Within rigid-ion Morse (force field), TiSi2O6 (C2, No. 5) is found to have a volume of the unit cell of 258.5 Å³, a number of formula units Z of 2 and a volume per atom of 14.36 Å³.
Within r2SCAN+rVV10, Cs5OsTa4OF29 (P1, No. 1) is found to have a volume of the unit cell (40 atoms) of 683.2 Å³ and a volume per atom of 17.08 Å³.
Within PET-MAD-S 1.6 (machine-learned potential), KF (Fm-3m) is found to have a volume of the unit cell (8 atoms) of 150.6 Å³ and a volume per atom of 18.83 Å³.
Ca5PuN4 (C2/m, No. 12) was studied in r2SCAN, where its volume of the unit cell equals 381.8 Å³ and its number of atoms in the cell equals 20.
Within PBE, CuGaS2 (Pna21, No. 33) is found to have a volume of the unit cell (16 atoms) of 307.0 Å³.
ZrTi2N3 (Immm, No. 71) was studied in r2SCAN, where its volume of the unit cell equals 125.5 Å³ and its number of atoms in the cell equals 12.
Within MACE-MPA-0 (machine-learned potential), Cs2CN2 (C2/m) is found to have a volume of the unit cell (10 atoms) of 256.2 Å³.
AlB2-type YB2 (P6/mmm, No. 191) was studied in revTPSS, where its volume of the unit cell (Z = 1) equals 35.82 Å³ and its volume per atom equals 11.94 Å³.
Within r2SCAN+D3(BJ), Hf5SSe9 (P3m1) is found to have a volume of the unit cell (15 atoms) of 373.9 Å³ and a volume per atom of 24.92 Å³.
Within PBEsol, GaSc2N3 (Cmcm, No. 63) is found to have a volume of the unit cell (24 atoms) of 298.7 Å³ and a volume per atom of 12.45 Å³.
Fe3Co2Ni (Cmmm) was studied in PBEsol, where its volume of the unit cell equals 131.3 Å³ and its number of atoms in the cell equals 12.
Within r2SCAN, Li2InO2F (P-3m1, No. 164) is found to have a volume of the unit cell (Z = 1) of 60.88 Å³.
Fe24PoS47 (Pm, No. 6) was studied in r2SCAN, where its volume of the unit cell equals 987.8 Å³ and its number of atoms in the cell equals 72.
PdSe2F2 (P-1, No. 2) was studied in rev-vdW-DF2, where its volume of the unit cell (10 atoms) equals 192.2 Å³.
BaCaGa (P4/nmm, No. 129) was studied in PET-OMAD-S (machine-learned potential), where its volume of the unit cell equals 204.4 Å³ and its number of atoms in the cell equals 6.
Cu2MoO3 (P-1, No. 2) was studied in r2SCAN, where its volume of the unit cell (Z = 12) equals 932.4 Å³.
TaOs3 (Pm-3m, No. 221) was studied in r2SCAN, where its volume of the unit cell equals 59.58 Å³ and its number of atoms in the cell equals 4.
Mn2Co3Ni3 (Pmm2, No. 25) was studied in PBEsol, where its volume of the unit cell (8 atoms) equals 83.22 Å³.
ordered ZnGa0.25Al1.75 (R3m, No. 160) was studied in MACE-MPA-0 (machine-learned potential), where its volume of the unit cell (hexagonal axes, 36 atoms) equals 639.3 Å³.
Within MACE-MPA-0 (machine-learned potential), RbScGeCl6 (P312, No. 149) is found to have a volume of the unit cell (9 atoms) of 296.8 Å³.
Within HSE06, simple cubic As is found to have a volume of the unit cell (1 atom) of 19.50 Å³.
Pb4STe3 (P4/mmm, No. 123) was studied in r2SCAN, where its volume of the unit cell equals 264.0 Å³, its number of formula units Z equals 1 and its volume per atom equals 33.00 Å³.
Within revTPSS, anatase-type SnO2 is found to have a volume of the unit cell (Z = 4) of 166.9 Å³.
Within r2SCAN, NbCu3Al (Cmcm) is found to have a volume of the unit cell of 268.9 Å³ and a number of atoms in the cell of 20.